Within GGA-PBEsol, Ti2FeIr2PdAl2 [No. 115] is found to have a formation energy of -0.83 eV/atom. orthorhombic PbCl2 (101) covered by trigonal ZrTe2 (0001) was studied in r2SCAN+rVV10, where its minimum distance across the interface d_min equals 3.35 Å and its interface dipole equals -0.16 eV.